Computed values

With HSE06, we obtain for interstitial Zn in Mg3ZnO4 (space group Pmmm) (remark: further charges may be stable) a double donor level (2+/+) above Ev of 3.96 eV, a double donor level (2+/+) below Ec of 0.92 eV, a donor level (+/0) above Ev of 4.27 eV and a donor level (+/0) below Ec of 0.60 eV.

Calculations on C13H14AgBF4N2S2 (space group P-1, No. 2) with r2SCAN+rVV10 yield a principal EFG component Vzz at the Ag site of -21.6 ×10²¹ V/m², a η of the EFG at Ag of 0.15, a principal EFG component Vzz at the B site of -0.108 ×10²¹ V/m², a η of the EFG at B of 0.56, an absolute value of the nuclear quadrupole coupling constant of boron of 0.106 MHz and a highest pure quadrupole resonance frequency of boron of 0.056 MHz.

Calculations on AgMnF6 (space group R-3, No. 148) with r2SCAN (remark: doubtful) yield a formation energy per atom of -2.13 eV per atom.

Calculations on CsI2 (space group C2/m) (-2% biaxial strain in the (100) plane) with PBEsol yield a static εr of 10.9.

With r2SCAN+rVV10, we obtain for ordered Y3PtTe1.5Se0.5 (space group C2/m, No. 12) a 4d-projected local density of states at the Fermi level per eV per yttrium atom of 0.70, a 5d-projected local density of states at the Fermi level per eV per platinum atom of 0.062, a 5s-projected local density of states at the Fermi level per eV per tellurium atom of 0.006, a 5p-projected local density of states at the Fermi level per eV per tellurium atom of 0.11 and a 4p-projected local density of states at the Fermi level per eV per selenium atom of 0.049.

Calculations on Sc6SbAs5 (space group C2/m, No. 12) with r2SCAN yield a real dielectric function ε1(633 nm) of 8.9 and an imaginary relative permittivity (2nk) at 633 nm of 14.

With r2SCAN+rVV10 shifted to the HSE06 gap, we obtain for Sr4Sn2Se9 (space group Pbam) a calculated E_onset − Eg of 0.29 eV, a direct-transition absorption onset at α = 10 × 10⁴ cm⁻¹ of 2.33 eV, a direct-transition absorption coefficient α(589 nm) of 5.6 per μm and a photovoltaic efficiency limit of a 0.5 μm film from direct optical transitions of 23.8 %.

With r2SCAN, we obtain for HfTiPd2Cu2In2 (space group P-4m2) an interband part of Im ε(ω) at a photon energy of 0.5 eV of 18, an interband part of Im ε(ω) at a photon energy of 0.75 eV of 26, an interband part of Im ε(ω) at a photon energy of 1 eV of 37, an interband part of Im ε(ω) at a photon energy of 1.25 eV of 35, an interband part of Im ε(ω) at a photon energy of 1.5 eV of 20 and an interband part of Im ε(ω) at a photon energy of 2 eV of 14.